With WC, we obtain for elpasolite Cs2KCuF6 a volume of 17 Å³ per atom. Calculations on monoclinic PS (C2/c, No. 15) (1 GPa) with r2SCAN+D3(BJ) (remark: without LO-TO splitting) yield a highest zone-center phonon frequency of 474 cm⁻¹. With r2SCAN meta-GGA, we obtain for V4CrPt5 (P4/mmm) a mean Bader basin volume (V) of 9.8 Å³, a mean Bader basin volume (Cr) of 10.5 Å³ and a mean Bader basin volume (Pt) of 18.6 Å³. Calculations on Ca2Ga2O5 (Ima2) (-2% biaxial strain in the (001) plane) with r2SCAN meta-GGA yield a mean electron effective mass of 0.34 electron masses. With r2SCAN+rVV10 shifted to the HSE06 gap, we obtain for RbNaInCl3 (P21/m) an onset of direct absorption at 1 per μm of 4.27 eV, a calculated onset above band gap of 0.21 eV, an onset of direct absorption at 10 per μm of 4.41 eV, a direct absorption at 589 nm of 0.00 per μm and an efficiency of an ideal solar cell 0.5 μm thick by direct absorption of 0.0 %. With r2SCAN meta-GGA, we obtain for monoclinic Nb-Mn-Ga compound Nb2Mn3Ga (C2, No. 5) a net magnetic moment of 0.0 μB per atom. Calculations on rhombohedral Y-Mg-Zn-Ga compound Y4MgZn2Ga (R-3m, No. 166) with r2SCAN meta-GGA yield a bulk modulus of 60 GPa. Calculations on Ba3In2O5F2 (I4/mmm) with r2SCAN meta-GGA yield a shear modulus of 39 GPa and a Young's modulus of 103 GPa.